DFT results

B2 PtTi was studied in GGA-PBEsol, where its unit cell volume equals 30.96 Å³, its number of atoms in the cell equals 2 and its volume per atom equals 15.48 Å³.

NiC [Cmcm] was studied in HSE06, where its unit cell volume (8 atoms) equals 64.90 Å³.

Rb₂ZnSiTe₄ [I4̄2m] was studied in GGA-PBEsol, where its unit cell volume (16 atoms) equals 520.1 Å³.

Within r²SCAN, AuCu₂GaTe₄ [Pmm2] is found to have a unit cell volume (8 atoms) of 218.4 Å³ and a volume per atom of 27.29 Å³.